Simulation summary

Rb2BaPu2O7 (space group I4/mmm); r²SCAN; effective density of valence states at 300 K 3.9e+20 per cm³; distance to the next valence band of its spin 0.26 eV; distance to the valence top of the other spin 0.00 eV
rhombohedral Li7PuO6 (space group R3); r²SCAN; effective density of valence states at 300 K 8.7e+20 per cm³; distance to the next valence band of its spin 0.03 eV; distance to the valence top of the other spin 1.08 eV